Simulation summary

r2SCAN gives FrCaH<sub>3</sub> (francium calcium hydride) (space group Pm-3m) a m<sub>e</sub>* of 0.42 m_0.
In the lab, unstrained B (β-rhombohedral, R-3m) shows an electron mass of 4.5 m_e. HSE06 gives alpha-B (space group R-3m) (+1.6% biaxial strain in the (11-20) plane) a m<sub>e</sub>* of 0.63 m_0.
r2SCAN+rVV10 predicts that NdNpO<sub>2</sub>I<sub>2</sub> (space group P4mm) has a m<sub>e</sub>* of 5.50 m_0.
rev-vdW-DF2 predicts that TeI<sub>4</sub> (space group I4<sub>1</sub>/amd) (uniaxial ε_[001] = +2.25%, ε<sub>⊥</sub> = 0) has a m<sub>e</sub>* of 1.10 m_0.
PBEsol gives ordered LaTa<sub>0.5</sub>Nb<sub>0.5</sub>O<sub>4</sub> (space group C2) (-1.6% isotropic strain within the (100) plane) (remark: doubtful) a m<sub>e</sub>* of 1.34 m_0.
SCAN gives BaHfV2O8 (space group P-3m1) a m<sub>e</sub>* of 1.18 m_0.
r2SCAN+rVV10 predicts that C<sub>2</sub>H<sub>7</sub>ClN<sub>4</sub>O<sub>4</sub>S (space group P-1) has a m<sub>e</sub>* of 3.70 m_0.
r2SCAN+rVV10 predicts that PdO2 (space group Cmce) has a m<sub>e</sub>* of 0.87 m_0.
r2SCAN predicts that AcCmZr<sub>2</sub>O<sub>7</sub> (space group Imma) has a m<sub>e</sub>* of 0.66 m_0.
PBEsol predicts that calcium ferrite-type CaAl<sub>2</sub>O<sub>4</sub> (space group Pnma) (at a pressure of 16 GPa) has a m<sub>e</sub>* of 0.79 m_0.
PBEsol predicts that In2HfZrF10 (space group Cm) (remark: doubtful) has a m<sub>e</sub>* of 2.86 m_0.
rev-vdW-DF2 gives La<sub>2</sub>PbI<sub>2</sub> (lanthanum lead iodide) (space group R-3m) (+1% isotropic strain within the (001) plane) a m<sub>e</sub>* of 0.36 m_0.
r2SCAN+rVV10 predicts that Bi2MgS4 (space group Fd-3m) has a m<sub>e</sub>* of 0.37 m_0.
r2SCAN+rVV10 gives CsNp<sub>2</sub>Cl<sub>6</sub> (cesium neptunium chloride) (space group C2/m) a m<sub>e</sub>* of 23.00 m_0.
r2SCAN+U predicts that Sr4Fe3ReO12 (space group Im-3m) has a m<sub>e</sub>* of 5.80 m_0.
r2SCAN predicts that Sr<sub>2</sub>CdAsSb (space group Cmc2<sub>1</sub>) has a m<sub>e</sub>* of 0.13 m_0.
GLLB-SC predicts that Ba<sub>3</sub>NF<sub>3</sub> (space group P2<sub>1</sub>/m) has a m<sub>e</sub>* of 0.72 m_0.
r2SCAN gives ordered Hg<sub>0.2</sub>Zn<sub>0.8</sub>Te (space group P3m1) a m<sub>e</sub>* of 0.09 m_0.
r2SCAN predicts that Al3Sc2In2N7 (space group I4/mmm) has a m<sub>e</sub>* of 0.35 m_0.
r2SCAN+U gives Zn<sub>2</sub>NiAsO<sub>6</sub> (space group C2/c) a m<sub>e</sub>* of 3.50 m_0.
r2SCAN+rVV10 gives C13H5F5O2 (space group P21) a m<sub>e</sub>* of 16.00 m_0.
r2SCAN predicts that Li<sub>2</sub>LaBiTe<sub>4</sub> (lithium lanthanum bismuth telluride) (space group P2/m) has a m<sub>e</sub>* of 0.28 m_0.
r2SCAN predicts that Na<sub>2</sub>LaBiSe<sub>3</sub>S (space group Pm) (remark: doubtful) has a m<sub>e</sub>* of 0.36 m_0.
r2SCAN+rVV10 predicts that RbNaCaCl<sub>4</sub> (rubidium sodium calcium chloride) (space group Imma) has a m<sub>e</sub>* of 0.50 m_0.